VPt₃(0001) (P6₃/mmc, no. 194), 8.9 Å film / PBEsol / magnetization M: 0.2 μB/atom
Li₅MoO₅ (C2/m, no. 12) / r2SCAN+U / effective mass of electrons along the crystallographic b axis: 0.81 mₑ / electron effective mass at 27° from the normal to the ab plane: 1.0 mₑ
NaI (Fm-3m, no. 225), mobile holes (h⁺) / HSE06 + SOC / 300 K Seebeck coefficient when doped to 1e+18 carriers per cubic centimeter: 603 μV K⁻¹ / 300 K Seebeck coefficient when doped to 1e+19 carriers per cubic centimeter: 406 μV K⁻¹ / 300 K Seebeck coefficient when doped to 1e+20 carriers per cubic centimeter: 215 μV K⁻¹ / 300 K Seebeck coefficient when doped to 1e+21 carriers per cubic centimeter: 73 μV K⁻¹
Ga₂BNAs₂ (P3m1, no. 156) / PET-OMat-S (machine-learned potential) / atomic volume: 16 Å^3/atom
Pd₃IrGe₄ (C2/m, no. 12) / AM05 / calculated band-gap energy: 0.0 eV
CsCl-type RuSi (Pm-3m, no. 221), Si 2p, reference: silicon, in space group 227 / r2SCAN / core-level binding energy referenced to the Fermi level: 100.20 eV / binding energy shift ΔEB: 1.41 eV / core-level shift excluding final-state screening: 1.69 eV / final-state screening contribution to the chemical shift: -0.28 eV
4H-SiC (P63mc), Si on C's site next to Si on C's site / HSE06 / net magnetic moment of the defect with charge +2: 0 μB / net magnetic moment of the defect with charge +1: 1 μB / net magnetic moment of the defect with charge 0: 0 μB
Sr₃Ag₇Ge₄ (C2/m, no. 12) / r2SCAN / average Sr Bader charge: 1.39 e / average Ag Bader charge: -0.30 e / average Ge Bader charge: -0.51 e